First-principles data

r2SCAN+U predicts that Au3FeO6 (C2/m) has a vibrational entropy (50 K) of 19 J/(mol K), a vibrational entropy (100 K) of 63 J/(mol K), a vibrational entropy (200 K) of 146 J/(mol K), a vibrational entropy (298 K) of 214 J/(mol K), a vibrational entropy (600 K) of 363 J/(mol K) and a vibrational entropy (1000 K) of 484 J/(mol K).